double perovskite WCa3O6, holes by r2SCAN with spin–orbit coupling (remark: The holes are so heavy that they may hop rather than move in bands, which the calculation assumes) → Seebeck coefficient at 600 K and a carrier concentration of 1e+18 cm⁻³ 831 μV K⁻¹, Seebeck coefficient at 600 K and a carrier concentration of 1e+19 cm⁻³ 632 μV K⁻¹, Seebeck coefficient at 600 K and a carrier concentration of 1e+20 cm⁻³ 434 μV K⁻¹, Seebeck coefficient at 600 K and a carrier concentration of 1e+21 cm⁻³ 235 μV K⁻¹
Y2TeO6 (space group P21/c) by r2SCAN → CBM effective mass 0.82 m_0
wurtzite AlN (space group P63mc), W on Al's site, in the growth that favours it most by r2SCAN with HSE06 band edges → formation energy E_f of the defect with charge +3 for a Fermi level at the top of the valence band -3.70 eV, formation energy E_f of the defect with charge +1 for a Fermi level at the top of the valence band 0.42 eV, formation energy E_f of the defect with charge 0 for a Fermi level at the top of the valence band 4.62 eV, formation energy E_f of the defect with charge -1 for a Fermi level at the top of the valence band 9.34 eV, formation energy E_f of the defect with charge -2 for a Fermi level at the top of the valence band 14.89 eV
MoTe2 (space group P-6m2), holes by HSE06 with spin–orbit coupling → Seebeck coefficient at room temperature and a carrier concentration of 1e+18 cm⁻³ 496 μV K⁻¹, Seebeck coefficient at room temperature and a carrier concentration of 1e+19 cm⁻³ 301 μV K⁻¹, Seebeck coefficient at room temperature and a carrier concentration of 1e+20 cm⁻³ 131 μV K⁻¹, Seebeck coefficient at room temperature and a carrier concentration of 1e+21 cm⁻³ 27 μV K⁻¹